trigonal Fe6C [P-31m] was studied in DFT (r2SCAN), where its self-consistent anisotropy field in r2SCAN equals 3.8 T, its self-consistent magnetic hardness κ in r2SCAN equals 0.90, its self-consistent bound on the energy product in r2SCAN equals 1077 kJ/m³ and its magnetisation μ0M in r2SCAN equals 2.33 T.